Hf₂TiNi₃PdAs₄ (Pm, No. 6); r2SCAN; plasma energy 0.86 eV; root mean square (RMS) electron velocity on the Fermi surface 1.96 ×10⁵ m/s; interconnect figure of merit ρλ 138 ×10⁻¹⁶ Ω m²; smallest intraband plasma frequency 0.55 eV; largest intraband plasma frequency 1.11 eV; ρλ along the most favorable axis 80.7 ×10⁻¹⁶ Ω m²
NaAgTe (Cmme); rev-vdW-DF2; theoretical bandgap energy 1.7 eV